Simulation summary

SevenNet-0 (machine-learned potential) gives B2 W0.5Mo0.5 (Pm-3m) (+1% equibiaxial strain in (001)) (remark: without LO-TO splitting) an ω_max(Γ) of 100 cm-1.
DFT-HSE06 gives In3GaN3Sb (Pmm2) a lowest optical phonon frequency at Γ (imaginary shown as negative) of 39.78 cm-1.
DFT-HSE06 gives iron oxyfluoride (Pmmn) a computed smallest direct gap of 3.51 eV.
DFT-r2SCAN gives Au2Zn8Sn (C2/m) a DOS at the Fermi level (SOC included) of 0.34 per eV per atom.
DFT-r2SCAN gives Hf3VFe8 (R3m) a bulk modulus K of 151 GPa.
DFT-HSE06 predicts that HfPb2GeO8 (Cmm2) has a computed minimum vertical band gap of 1.772 eV.
DFT-HSE06 gives Ba3GeCl2 (C2/m) a computed electronic band gap of 0.36 eV.
r2SCAN+U gives CaCo(AsO4)(OH) (P212121) a hole effective mass along [100] of 1.1 m_0.
DFT-r2SCAN predicts that NbCoGe (Pnma) has a n(Ge 4p) per atom summed over filled states of 3.0 and a DOS-weighted average of E − E_F over occupied Ge 4p states of -4.04 eV.
r2SCAN with HSE06 band edges predicts that the point defect F_O in calcium pyrovanadate (C2/m) (4i, frac. coords. 0.39 0 0.71, growth conditions minimizing the defect's E_form) (remark: further charges may be stable) has a formation energy with the Fermi level at midgap of 0.18 eV.
r2SCAN with independent particles and G0W0's gap, at 633 nm predicts that CaTi2SnO6 (Pmn21) (gap: G0W0, wavelength: 633, thickness: 500) has a refractive index n at 633 nm (below the direct band gap) of 2.41 and a birefringence at 633 nm (if below the direct band gap) of 0.155.
DFT-r2SCAN gives Zr4Ni2S (C2/m) a Zr 4d partial density of states at the Fermi level per eV per Zr atom of 0.71, a Ni 3d partial density of states at the Fermi level per eV per Ni atom of 0.34 and a S 3p partial density of states at the Fermi level per eV per S atom of 0.058.
DFT-r2SCAN gives HfCoIrAl (F-43m) an E_form of -0.86 eV atom⁻¹.
r2SCAN+rVV10 gives Na3Nd2TmTe6 (C2/m) a V/N of 32.0 Å³ per atom.
r2SCAN+rVV10 with HSE06 band edges gives the point defect S_O in C22H24N4O4Zn (P-1) (crystallographic site 2i, (x, y, z) = (0.16, 0.16, 0.03)) a zero-phonon line (ZPL) for electron capture at q = +1 of 2.65 eV, a reorganization energy for electron capture by the q = +1 defect of 0.18 eV, a PL peak position for radiative electron capture by the +1 charge state of 2.47 eV and an emission FWHM at room temperature for electron capture in charge state +1 of 0.23 eV.
DFT-r2SCAN gives ErNi2Ge2 (I4/mmm) a L* of 69 and a chroma in the CIE L*a*b* colour space of 3.
DFT-r2SCAN gives Zr2WZn (P4/mmm) a DOS at E_F of 0.83 per eV per atom.
r2SCAN, from the elastic constants predicts that CsCl-type GdCd (Pm-3m) has a compressional wave speed in the polycrystal of 3.29 km s⁻¹, a v_t (polycrystal) of 1.73 km s⁻¹ and an elastic Debye temperature of 188 K.
DFT-r2SCAN gives Na4InRh3O8 (R-3m) a splitting of the top two valence bands of 0.13 eV.
DFT-r2SCAN gives Na2P3 (Fmmm) an energy above the ground-state hull of 30 meV/atom, an E_coh of 2.89 eV atom⁻¹ and a theoretical density of 2.10 g/cm³.
DFT-r2SCAN predicts that Fe4Ga3Si (Im-3m) has a V/N of 12.1 Å³ per atom.
MGGAC gives RbCdSb (P63/mmc) (on the lattice of CsCdSb) a computed minimum vertical band gap of 0.957 eV.
r2SCAN+rVV10 predicts that ordered Mg0.5Hg0.5I (R-3m) has a computed electronic band gap of 2.86 eV.
r2SCAN shifted to the HSE06 gap gives Ca2UN3 (Immm) a computed absorption threshold measured from the band-gap energy of 0.18 eV, a direct-transition absorption onset at α = 10 × 10⁴ cm⁻¹ of 4.16 eV, an α_dir(589 nm) of 0.00 per μm and a η_max of an ideal 0.5 μm thick solar cell (direct transitions only) of 10.0 %.
r2SCAN+SOC gives electrons in Ba5As2OS (Cmc21) (remark: The undoped crystal's own electrons and holes change the coefficient by 10 μV/K or more up to 10¹⁸ per cm³ at 900 K, and the second set's often at heavier doping and lower temperature too. Those values hang on the gap, and on giving electrons and holes the same relaxation time. r2SCAN usually makes a gap too narrow. HSE06 gives these bands a gap of 1.12 eV) a (S²σ/τ)_max at room temperature of 4.2 ×10¹⁰ W/(m K² s), a (S²σ/τ)_max at T = 600 K of 10 ×10¹⁰ W/(m K² s) and a (S²σ/τ)_max at T = 900 K of 15 ×10¹⁰ W/(m K² s).
DFT-r2SCAN predicts that La2Cu3Ga4Ge (P-4m2) has a modulus of the germanium nuclear quadrupole coupling e²Qq/h of 38.0 MHz and a frequency of the uppermost Ge NQR line of 6.34 MHz.
DFT (LDA) predicts that CoRu2Cu (P4/mmm) has an average DOS within approximately ±0.2 eV of the Fermi level of 1.307 states/eV per atom, a mean Fermi speed of 3.076 10⁵ m/s, a spin polarisation of the electronic states near the Fermi level of -12.14 % and a maximum atom-resolved spin moment of 0.677 Bohr magnetons.
Experimentally, MgO (Fm-3m) has an electronic permittivity of 2.95 (square of refractive index). DFT-r2SCAN predicts that MgO (Fm-3m) has a scattering efficiency of the strongest Raman line of 0 ×10⁻⁹ per cm per sr, a total Raman scattering efficiency of 0 ×10⁻⁹ per cm per sr and a mean ε_∞ of 3.00.
rMS-RPBEl gives a sheet of copper(III) fluoride a valence band maximum below the vacuum level of 9.47 eV.
DFT-r2SCAN gives Gd2Mo3O12 (C2/c) a computed change in the smallest direct energy gap per unit volumetric strain of -2.47 eV, a logarithmic derivative of the magnetic moment with respect to volume of 0.01 and a hydrostatic bulk modulus of 74.4 GPa.
r2SCAN+rVV10 gives a CdSe(11-20) (P63mc)/RbHoO2(10-14) (R-3m) stack a work of separation per unit area of 0.572 J m⁻², a closest atomic contact across the interface of 2.19 angstrom and an interfacial dipole energy of 1.77 eV.
DFT-HSE06 gives B vacancy in BN (F-43m) a total magnetization for charge state q = 0 of 3 Bohr magnetons, a total magnetization for charge state q = -1 of 2 Bohr magnetons and a total magnetization for charge state q = -2 of 1 Bohr magnetons.